Computed values

r²SCAN+SOC gives Sn2Si4C5Ge [Pmm2] (at 5 GPa) a N(E) within ~0.4 eV of E_F of 0.065 states/eV per atom.
r2SCAN meta-GGA gives CeYBiO₂ [I4mm] a reflectance dip wavelength of 490 nm and a reflectance at the local minimum of the reflection spectrum of 19 %.
r2SCAN meta-GGA predicts that Hf₂CuN [Cmcm] has an intraband plasma frequency of 3.52 eV, a square root of the mean-square Fermi velocity of 4.43 ×10⁵ m/s, a ρλ of 18.7 ×10⁻¹⁶ Ω m², a minimum plasma frequency of 2.57 eV, a highest plasma frequency ω_p in any direction of 4.27 eV and a resistivity–mean free path product along the best axis of 13.8 ×10⁻¹⁶ Ω m².
r²SCAN+rVV10 gives Cs₂AgNbSe₄ [Fddd] a zz component of the Nb electric-field-gradient tensor in its principal axis system of -1.15 ×10²¹ V/m², an asymmetry parameter of the electric field gradient at Nb of 0.02, an abs(C_Q) for Nb of 8.89 MHz, a highest nuclear quadrupole resonance frequency of niobium of 1.48 MHz, a zz component of the Se electric-field-gradient tensor in its principal axis system of 9.45 ×10²¹ V/m² and an asymmetry parameter of the electric field gradient at Se of 0.50.
PET-OMAD-S (machine-learned potential) gives stannite-type Cu₂CdSiTe₄ ((001) biaxial strain, ε_∥ = +1.5%, ε_⊥ = 0) a lowest zone-centre optic mode frequency (negative when imaginary) of 43.91 cm^-1.
r²SCAN+rVV10 predicts that C26H16N8O4 [P-1] has a ΔE_hull of 222 meV per atom, an atomization energy per atom of 5.44 eV per atom and a density ρ of 1.69 g/cm3.
DFT (PBEsol) gives BaSrAu₄Ag₂Zn₄ [C2/m] a polycrystalline longitudinal sound velocity of 3.258 km s⁻¹, a speed of sound (shear waves, polycrystal) of 1.618 km s⁻¹ and a Θ_D (elastic) of 197.0 K.
r²SCAN+rVV10 shifted to the HSE06 gap predicts that Cs₃Tl₃CdCl₈ [R3̄m] has a refractive index n (λ → ∞) of 1.75, a high-frequency dielectric constant of 3.07, a n(589 nm) of 1.79, an optical anisotropy Δn in the long-wavelength limit of 0.004, a birefringence (λ = 589 nm) of 0.005 and a V_d of 28.